DFT results

formula  space group  system  method  result
SrCaZnP2(010) slab  #36  t_film = 8.0 Å  HSE03  CBM depth below vacuum 1.70 eV
TlInSe2O6F2  #6  -  HSEsol+SOC  harmonic mean of the directional hole effective masses 1.323 mₑ; highest Gamma-point phonon wavenumber of the calculated cell 893.2 cm^-1